Simulation summary

r2SCAN run on Sc4ZnS2 (Cmcm, No. 63) finished: size of the S NMR quadrupolar coupling C_Q = 0.881 MHz, highest-frequency S NQR line = 0.496 MHz
r2SCAN run on ScHfZnGa (P4mm, No. 99) finished: size of the Hf NMR quadrupolar coupling C_Q = 356 MHz, highest-frequency Hf NQR line = 76.3 MHz, Zn-site V_zz = 2.61 ×10²¹ V/m², EFG asymmetry parameter η at the Zn site = 0.00, size of the Zn NMR quadrupolar coupling C_Q = 7.69 MHz, highest-frequency Zn NQR line = 2.31 MHz
r2SCAN run on Sr2Pd4Zn3Ge (P-4m2) finished: size of the Ge NMR quadrupolar coupling C_Q = 9.26 MHz, highest-frequency Ge NQR line = 1.54 MHz
r2SCAN run on Na2CuF6 (P21/c, No. 14) finished: size of the Cu NMR quadrupolar coupling C_Q = 66.2 MHz, highest-frequency Cu NQR line = 35.3 MHz